Simulation summary

PET-MAD-S 1.6 (machine-learned potential) run on CaSiCl6 in Fm-3m finished: conventional cell volume = 966.6 Å³, number of formula units Z = 4, volume per atom = 30.21 Å³
AM05+U run on Fr2CuAgO4 (francium copper silver oxide) in Amm2 finished: conventional cell volume = 387.5 Å³, number of atoms in the cell = 16
SevenNet-0 (machine-learned potential) run on intermetallic HfMnCo in Imma (remark: not the ground state) finished: conventional cell volume (12 atoms) = 168.1 Å³
r²SCAN run on PbAc2MgO6 (lead actinium magnesium oxide) in P21/c finished: conventional cell volume (20 atoms) = 286.0 Å³
GGA-PBEsol run on Pt4SiHf3 in Pm finished: conventional cell volume = 139.3 Å³, number of formula units Z = 1
HSE run on MgAl2GeO6 in R-3 finished: conventional cell volume (hexagonal axes, 30 atoms) = 298.5 Å³
MACE-MPA-0 (machine-learned potential) run on intermetallic CrNi5 in P-62m finished: conventional cell volume (6 atoms) = 65.96 Å³
PBE+U run on SrMnAs2O7 in P-1 finished: conventional cell volume (22 atoms) = 302.7 Å³
PET-OMat-S (machine-learned potential) run on HfZrTi2N4 (hafnium zirconium titanium nitride) in R-3m finished: conventional cell volume (hexagonal axes) = 259.4 Å³, number of formula units Z = 3
r²SCAN run on WCoB (tungsten cobalt boride) in P21/m finished: conventional cell volume (Z = 6) = 182.2 Å³, volume per atom = 10.12 Å³
GGA-PBEsol run on TiSn3O8 (titanium tin oxide) in P3m1 finished: conventional cell volume (Z = 1) = 331.3 Å³
r²SCAN run on Hf3ZrSb2As2 in P3m1 finished: conventional cell volume = 174.7 Å³, number of formula units Z = 1
r²SCAN+rVV10 run on Cu2SnTaTe5 (copper tin tantalum telluride) in P-4 finished: conventional cell volume (Z = 4) = 1055 Å³
MACE-MPA-0 (machine-learned potential) run on intermetallic WMnMoAl in F-43m finished: conventional cell volume = 230.5 Å³, number of formula units Z = 4, volume per atom = 14.40 Å³
SevenNet-0 (machine-learned potential) run on CdBe7S5Se3 in P3m1 finished: conventional cell volume = 268.0 Å³, number of formula units Z = 1
r²SCAN+D3(BJ)-ATM run on TaNb3P4 (tantalum niobium phosphide) in C2 finished: conventional cell volume = 252.1 Å³, number of formula units Z = 2
GGA-PBE run on Al (aluminum) finished: conventional cell volume = 66.06 Å³, number of atoms in the cell = 4
vdW-DF-cx run on NaGaTe2 (sodium gallium telluride) in I4/mcm finished: conventional cell volume = 452.3 Å³, number of formula units Z = 4, volume per atom = 28.27 Å³
r²SCAN run on Hf3VO8 (hafnium vanadium oxide) in P-4m2 finished: conventional cell volume (12 atoms) = 126.5 Å³
r²SCAN run on intermetallic TiIr in Pmma finished: conventional cell volume (Z = 2) = 60.30 Å³, volume per atom = 15.07 Å³
PET-OMat-S (machine-learned potential) run on intermetallic NbMnRuIr in F-43m finished: conventional cell volume (16 atoms) = 244.3 Å³
r²SCAN run on Mo2Be2C3 (molybdenum beryllium carbide) in P63/mmc finished: conventional cell volume (Z = 2) = 121.9 Å³, volume per atom = 8.710 Å³
r²SCAN+U run on InMoO4 in C2/c finished: conventional cell volume (24 atoms) = 276.2 Å³
r²SCAN+SOC run on AuAg2Sn2Sb (gold silver tin antimonide) in R-3m finished: conventional cell volume (hexagonal axes) = 426.7 Å³, number of atoms in the cell = 18, volume per atom = 23.71 Å³